Computed values

Q: What does r²SCAN+U shifted to the HSE06 gap give for Ca2ZnMnO5 (Cmc21, orthorhombic)?
A: The calculated onset above band gap is 0.77 eV, the onset of direct absorption at 10 per μm is 3.55 eV, the direct absorption at 589 nm is 0.00 per μm and the efficiency of an ideal solar cell 0.5 μm thick by direct absorption is 3.7 %.

Task: estimate the r²SCAN + spin-orbit coupling result for β-CdUO4 (remark: The holes are so heavy that they may hop rather than move in bands, which the calculation assumes).
Answer: undoped conductivity over relaxation time (a, 900 K) 2.3e-05 ×10¹⁸ per Ω m s, undoped conductivity over relaxation time (b, 900 K) 5.9e-05 ×10¹⁸ per Ω m s and undoped conductivity over relaxation time (c, 900 K) 0.00021 ×10¹⁸ per Ω m s

Q: What does r2SCAN give for KSnPS4 (P21/c, monoclinic)?
A: The elastic constant (C46) is 3.9 GPa.

Q: What does r2SCAN give for Mg2NiGa (P63/mmc, hexagonal)?
A: The quadrupole coupling size (Ni) is 2.87 MHz, the highest NQR line (Ni) is 1.44 MHz, the field gradient Vzz (Ga) is 12.7 ×10²¹ V/m², the field gradient's asymmetry (Ga) is 0.00, the quadrupole coupling size (Ga) is 52.7 MHz and the highest NQR line (Ga) is 26.3 MHz.

Q: What does WC give for V4NiPd (Cmmm, orthorhombic) (+3% biaxial strain in the (001) plane, other dimensions held)?
A: The density of states within about 0.2 eV of the Fermi level is 1.153 states/eV per atom.

Task: estimate the r2SCAN result for ZnVO3 (P-1, triclinic).
Answer: net magnetic moment 0.20 μB per atom

Task: estimate the r²SCAN+rVV10 shifted to the HSE06 gap result for Tl4HgF4 (I4/m).
Answer: calculated onset above band gap 0.81 eV, onset of direct absorption at 10 per μm 3.51 eV, direct absorption at 589 nm 0.00 per μm and efficiency of an ideal solar cell 0.5 μm thick by direct absorption 1.8 %

Q: What does MACE-MPA-0 (machine-learned potential) give for MgZr2Sn (I4/mmm, tetragonal)?
A: The lowest optical phonon at the zone centre (negative if imaginary) is 106.1 cm⁻¹.

Task: estimate the HSE06 result for a statistically disordered mixed crystal of Bi0.5Tb1.5S3 (Pnma, orthorhombic) (remark: 4f levels left out).
Answer: calculated band gap 1.96 eV

Q: What does r²SCAN+rVV10 give for TeSO (P1, triclinic)?
A: The formation energy is -0.54 eV per atom.

Q: What does r²SCAN+U give for Ce2Br2Cl3 (C2/m, monoclinic)?
A: The calculated least direct gap is 0.45 eV.

Q: What does r2SCAN give for Sr4MgIn2 (R-3m, rhombohedral)?
A: The resistivity times mean free path along worst axis is 44.9 ×10⁻¹⁶ Ω m².

Task: estimate the r²SCAN+rVV10 with HSE06 band edges result for the F_{Se} defect in CdSc2Se4 (Fd-3m, cubic) (in the growth that favours it most).
Answer: formation energy with Fermi level in mid gap 0.80 eV

Task: estimate the r2SCAN result for BaScCo3 (P3m1, trigonal).
Answer: density 4.87 g/cm³, energy above competing phases 80 meV/atom, cohesive energy 4.13 eV/atom and states at Fermi level 0.95 per eV per atom

Task: estimate the r²SCAN with HSE06 band edges result for the TiGe2/N-terminated diamond (111) interface (remark: this method failed its lab check).
Answer: electron barrier 0.48 eV and hole barrier 4.82 eV

Q: What does r²SCAN+rVV10 give for La3PSe2 (P-3m1, trigonal)?
A: The electrons per atom (filled shells, La 5d) is 2.0, the electrons per atom (filled shells, La 4f) is 0.2, the band centre from the Fermi level (filled shells, La 4f) is -2.38 eV, the electrons per atom (filled shells, P 3p) is 3.8, the band centre from the Fermi level (filled shells, P 3p) is -2.64 eV and the electrons per atom (filled shells, Se 4p) is 4.5.

Task: estimate the r²SCAN+rVV10 result for Sr2CaRh (Cmcm, orthorhombic).
Answer: mean Bader basin volume (Sr) 27.2 Å³, mean Bader basin volume (Ca) 30.7 Å³ and mean Bader basin volume (Rh) 52.4 Å³

Task: estimate the r2SCAN result for Hf4Zr3 (P63/m, hexagonal).
Answer: plasma frequency 3.60 eV, rms Fermi velocity 4.07 ×10⁵ m/s, resistivity times mean free path 16.6 ×10⁻¹⁶ Ω m², lowest plasma frequency 3.34 eV, highest plasma frequency 4.07 eV and resistivity times mean free path along best axis 12.3 ×10⁻¹⁶ Ω m²

Task: estimate the r2SCAN result for the V_{P}^{0} defect in ZrCr5P3 (P21/m, monoclinic) (site 2e at 0.57 0.25 0.83, P-rich).
Answer: formation energy 3.59 eV

Q: What does r2SCAN give for LaCu4Zn2 (I4/mmm, tetragonal)?
A: The plasma frequency is 4.92 eV, the rms Fermi velocity is 5.79 ×10⁵ m/s, the resistivity times mean free path is 12.5 ×10⁻¹⁶ Ω m², the lowest plasma frequency is 4.77 eV, the highest plasma frequency is 5.20 eV and the resistivity times mean free path along best axis is 10.4 ×10⁻¹⁶ Ω m².

Q: What does r²SCAN + spin-orbit coupling give for Rb2AsCl3F2 (P-1, triclinic)?
A: The valence spin splitting is 0.00 meV, the valence spin splitting coefficient α is 0.00 eV Å, the conduction spin splitting is 0.00 meV and the conduction spin splitting coefficient α is 0.00 eV Å.

Q: What does r2SCAN give for Ag3OF2 (Pnma, orthorhombic)?
A: The formation energy is -0.78 eV per atom.

Q: What does r2SCAN give for SrAg2GaAl (Imm2, orthorhombic)?
A: The nearest neighbours (Ag–Ga) is 2.59 Å, the nearest neighbours (Ga–Al) is 2.63 Å and the nearest neighbours (Sr–Ag) is 3.40 Å.

Task: estimate the r2SCAN result for CrCoB3 (Cmcm, orthorhombic).
Answer: formation energy -0.32 eV per atom

Task: estimate the r²SCAN+U result for Rb5NpF9 (Cmc21, orthorhombic).
Answer: electrons per atom (filled shells, Rb 4p) 6.0, band centre from the valence band top (filled shells, Rb 4p) -9.09 eV, electrons per atom (filled shells, Np 6d) 1.2, band centre from the valence band top (filled shells, Np 6d) -4.04 eV, electrons per atom (filled shells, Np 5f) 3.6 and band centre from the valence band top (filled shells, Np 5f) -0.84 eV

Task: estimate the r2SCAN result for Au4In3Ga4 (Immm, orthorhombic).
Answer: calculated band gap 0.00 eV

Q: What does r²SCAN+U+rVV10 give for RbCuSbCl6 (P1, triclinic)?
A: The energy above hull is 54 meV/atom, the density is 3.37 g/cm³ and the formation energy with spin-orbit coupling is -1.170 eV/atom.

Q: What does r2SCAN give for Os12GeSi11 (P3, trigonal)?
A: The mean linear thermal expansion at 300 K in the full quasi-harmonic approximation by r2SCAN is 4.4 10⁻⁶/K and the share of the positive part of the expansion at 300 K that modes with a negative Grüneisen parameter cancel, by r2SCAN is 0.00 %.

Q: What does r²SCAN+rVV10 with HSE06 band edges give for Li on Cd's site in MgCdSe2 (P-4m2) (in the growth that favours it most) (remark: further charges may be stable)?
A: The formation energy with Fermi level at valence band top (charge +1) is 1.09 eV, the formation energy with Fermi level at valence band top (charge 0) is 1.04 eV and the formation energy with Fermi level at valence band top (charge -1) is 1.65 eV.

Task: estimate the r2SCAN result for Sr5YZn6 (Cmmm).
Answer: electrons per atom (filled shells, Y 4d) 2.8, band centre from the Fermi level (filled shells, Y 4d) -1.45 eV, electrons per atom (filled shells, Zn 3d) 10 and band centre from the Fermi level (filled shells, Zn 3d) -7.19 eV

Task: estimate the r2SCAN result for the Ti2Pd3/GaN (10-10) interface.
Answer: interface energy 0.64 J/m²

Q: What does r2SCAN give for Sr5(AsO4)3(O2) (P63/m, hexagonal)?
A: The magnetisation is 0.036 T.